At the r²SCAN level, tetragonal CaSc3Ga4 in P4/mmm, no. 123 shows a product of resistivity and electron mean free path along the least favourable axis of 18.4 ×10⁻¹⁶ Ω m². According to r²SCAN, YCrFeSi2 in I-4m2 has a product of resistivity and electron mean free path along the least favourable axis of 47.1 ×10⁻¹⁶ Ω m². According to r²SCAN, tetragonal MgZrZn2 in P4/mmm, no. 123 has a product of resistivity and electron mean free path along the least favourable axis of 14.8 ×10⁻¹⁶ Ω m². At the r²SCAN level, monoclinic Ru2Si in Cm, no. 8 shows a product of resistivity and electron mean free path along the least favourable axis of 27.8 ×10⁻¹⁶ Ω m².